Calculated properties

When VOSe (space group P3m1) is calculated with r²SCAN+rVV10, the plasma frequency is 2.65 eV, the rms Fermi velocity is 2.49 ×10⁵ m/s, the resistivity times mean free path is 25.6 ×10⁻¹⁶ Ω m², the lowest plasma frequency is 0.94 eV, the highest plasma frequency is 3.17 eV and the resistivity times mean free path along best axis is 20.5 ×10⁻¹⁶ Ω m².
When interstitial Al (Al(i)) in melt-quenched amorphous HfO2 (mean over sites) is calculated with hybrid DFT (HSE06) (remark: this method failed its lab check; a learned potential made the glass), the transition level above valence band (+3/+2) is 4.49 eV, the transition level below conduction band (+3/+2) is 1.12 eV, the transition level above valence band (+2/+1) is 4.08 eV, the transition level below conduction band (+2/+1) is 1.54 eV, the transition level above valence band (+3/+1) is 4.29 eV and the transition level below conduction band (+3/+1) is 1.33 eV.
We ran DFT (r2SCAN) on Sr(N3)Br (space group P21/m) and found that its mean electron effective mass is 1.20 m_e.
We ran DFT (r2SCAN) on SrBi2Al2O7 (space group R32) and found that its bulk over shear modulus is 2.53, its longitudinal sound speed is 4.08 km/s, its transverse sound speed is 2.08 km/s, its mean sound speed is 2.33 km/s, its Debye temperature is 272 K and its minimum lattice thermal conductivity is 0.70 W/(m K).
When CuTiTaS4 (space group Imma) is calculated with DFT (r2SCAN), the nearest neighbours (Cu–S) is 2.23 Å, the nearest neighbours (Ti–S) is 2.46 Å and the nearest neighbours (Ta–S) is 2.47 Å.
When NaMgBr3 (space group Pnma) is calculated with a fit to the RPA's screening (on r²SCAN's bands), the inverse range of the screening is 1.20 Å⁻¹.
We ran r²SCAN+rVV10 on electron self-trapping in Rb2AgNbS4 (space group Fddd) and found that its trapping energy is 0.17 eV, its level below conduction band is 0.55 eV and its distortion energy is 0.38 eV.
We ran r²SCAN+rVV10 on P6/mmm HfB2(10-11) on Fm-3m HfN(100) and found that its work of separation is 2.61 J/m², its shortest distance across is 2.32 Å and its contact potential is 2.24 eV.
We ran HSEsol on KCuIn2O4 (space group P-3m1) and found that its net magnetic moment is 0.00 μB/atom.
We ran r²SCAN+rVV10 on a Mo(100) contact to 1L-GeSe (remark: the sheet didn't stay whole) and found that its unrelaxed work of separation is 4.76 J/m², its work function of the contact is 3.92 eV and its change of vacuum level on adding the sheet is 0.698 eV.
We ran DFT (r2SCAN) on RuRh4Pt7 (space group P-3m1) and found that its largest spin moment within a sphere is 0.40 μB.
When LaMgSnBi (space group Pmmm) is calculated with r²SCAN+rVV10, the shear modulus is 25.2 GPa, the Young's modulus is 65.5 GPa, the Poisson ratio is 0.30, the density is 7.30 g/cm³, the hydrostatic bulk modulus is 53.9 GPa and the universal anisotropy index is 0.35.
We ran Boltzmann equation in PET-MAD, on a structure that the potential relaxed and DFT didn't on Ag2CoIO6 (space group R-3) (temperature: 300) and found that its mean lattice thermal conductivity at 300 K by the Boltzmann equation in a learned potential is 2.56 W/(m K), its lattice thermal conductivity in its best direction at 300 K by the Boltzmann equation in a learned potential is 2.77 W/(m K), its lattice thermal conductivity in its worst direction at 300 K by the Boltzmann equation in a learned potential is 2.46 W/(m K), its ratio of the best direction's lattice thermal conductivity to the worst's at 300 K by the Boltzmann equation in a learned potential is 1.13, its mean lattice thermal conductivity with one isotope of each element at 300 K by the Boltzmann equation in a learned potential is 2.57 W/(m K) and its mean width of the phonons, as a share of their frequency, at 300 K by the Boltzmann equation in a learned potential is 7.10 %.
We ran r²SCAN-L on MoWC2 (space group P-1) and found that its density of states within about 0.4 eV of the Fermi level is 0.479 states/eV per atom and its energy of mixing from WC and MoC in the Cmcm structure is -5.629 meV/atom.
When FeIr2Al8 (space group Immm) is calculated with DFT (r2SCAN), the sizes of spin moments (with spin-orbit coupling, Fe) is 1.90 μB.
When the Na2LiRhH6 (110) surface (space group Fm-3m) (5.1 Å film) is calculated with WC (remark: doubtful: it includes the strain energy of another functional's geometry), the surface energy is 0.60 J/m2.
We ran DFT (r2SCAN) on Mg3Ag (space group P63/mmc) and found that its wavelength (dip in reflectance) is 560 nm and its reflectance (dip in reflectance) is 76 %.
We ran hybrid DFT (HSE06) on electrons in the conduction band of SmAgPb (space group P63mc) and found that its Seebeck coefficient at 600 K (doping 1e+18 per cm³) is -24 μV/K, its Seebeck coefficient at 600 K (doping 1e+19 per cm³) is -24 μV/K, its Seebeck coefficient at 600 K (doping 1e+20 per cm³) is -25 μV/K and its Seebeck coefficient at 600 K (doping 1e+21 per cm³) is -28 μV/K.
We ran r²SCAN+rVV10 on R-3m MgAl2Se4(0001) on Fm-3m Li2O(111) and found that its work of separation is 0.241 J/m², its shortest distance across is 2.82 Å and its interface dipole is 0.0909 eV.
When Ti2ZnN (space group Cmcm) is calculated with DFT (r2SCAN), the interband ε2 (3 eV) is 13 and the interband ε2 (5 eV) is 10.
When interstitial H (H(i)) in orthorhombic silicon diarsenide (in the growth that favours it most) is calculated with r²SCAN+rVV10 with HSE06 band edges, the formation energy with Fermi level in mid gap is 1.68 eV.
We ran r²SCAN+D3(BJ) on Ba3VO6 (space group Cmc21) and found that its computed widest gap near the Fermi level is 2.002 eV and its computed gap between filled and empty levels is 0.087 eV.
We ran DFT (r2SCAN) on Mo at the Ta position (Mo(Ta)) in a sheet of PtTa2Se6 (1 in 6) and found that its lattice constant a is 3.385 Å, its lattice constant b is 18.95 Å, its height between the outermost atoms is 3.894 Å, its mean distance from the doped site to its 7 nearest neighbours is 2.604 Å and its change in area per atom is -1.225 %.
When LaNiPdAl5 (space group Imm2) is calculated with DFT (r2SCAN), the volume is 17.8 Å³/atom.